orthorhombic Rb5(HF2)F4·2H2O (Pccn) | r²SCAN | unit-cell volume (Z = 4) 1125 Å³ | volume per atom 15.62 Å³
BaSrScTiO6 (F-43m) | HSE | unit-cell volume (Z = 4) 526.0 Å³
orthorhombic NdS2 (Pnma) | r²SCAN | unit-cell volume 530.9 Å³ | number of atoms in the cell 24
chalcopyrite CuTlTe2 | SOGGA | unit-cell volume (Z = 4) 482.8 Å³ | volume per atom 30.18 Å³